Computed values

Hf5Ru4Ni(110) surface in P4/mmm, 4.5 Å film by GGA-PBEsol → surface energy 2.15 J/m²
bixbyite Sc2O3, Sc diffusion via vacancies, -3 charge state by RPA+ on HSE06's orbitals (remark: not checked against measurements) → migration barrier (one hop, over the shortest distance, 3.24 Å) 2.94 eV
Ga2PoSe2 in I4_1md by HSE → computed least direct gap 2.26 eV, computed band gap with spin-orbit coupling 1.71 eV, computed least direct gap with spin-orbit coupling 1.75 eV
Mg2Co2Si in P4/mbm by HSE → volume 13.8 Å³ per atom
La3Cu4Sb4O2 in I4/mmm by r²SCAN → states at Fermi level with spin-orbit coupling 0.25 per eV per atom
TiNb2Se4S2 in R3m by r2SCAN+rVV10 → mean Bader charge (Ti) 1.80 e, mean Bader charge (Nb) 1.52 e, mean Bader charge (Se) -0.75 e, mean Bader charge (S) -0.92 e
Pm-3m CoGa(110) on I-42m Cu2ZnSiTe4(001) by r2SCAN+rVV10 (remark: this method failed a lab check: work of separation) → work of separation 1.28 J/m²
MgZn3S4 in Pm, at 600 K by r²SCAN → lattice thermal conductivity within one 100 nm grain (a) 3.5 W/(m K), lattice thermal conductivity within one 100 nm grain (b) 4.3 W/(m K), lattice thermal conductivity within one 100 nm grain (c) 3.3 W/(m K)
Y3InAs2Te2 in P3m1 by r²SCAN → formation energy -1.46 eV per atom
junction between Ge and Zn0.1875Mg0.8125S, (110) orientation, at the in-plane lattice constant of GaAs by HSE06+SOC (remark: this method failed a lab check: barrier for electrons) → electron barrier from the first layer into the second 0.405 eV
RbAg2PS4 in I-42m by r²SCAN → energy above hull 0.0 meV/atom, cohesive energy 3.30 eV/atom, density 4.09 g/cm³
Fd-3m Ag2MoO4(110) on Pbam Ca2SnO4(101) by r2SCAN+rVV10 with HSE06 band edges → valence offset (film less substrate) 0.01 eV, conduction offset (film less substrate) -0.97 eV
Sr3MgPtO6 in R-3c, at 600 K by r²SCAN → frequency below which heat is carried in 100 nm grains (50%) 80 cm-1, frequency below which heat is carried in 100 nm grains (90%) 266 cm-1
Sn6NbOF15 in Cc by r²SCAN → formation energy -2.60 eV per atom
Ba2SnVO6 in I4/mmm by r2SCAN+U → field gradient Vzz (Ba) -3.43 ×10²¹ V/m², field gradient's asymmetry (Ba) 0.00, quadrupole coupling size (Ba) 19.6 MHz, highest NQR line (Ba) 9.78 MHz, field gradient Vzz (Sn) 8.07 ×10²¹ V/m², field gradient's asymmetry (Sn) 0.00
LaTaGe3(0001) surface in P6_3/mmc, outermost layer a half layer of Ta, subsurface LaGe3 by r²SCAN → work function 3.48 eV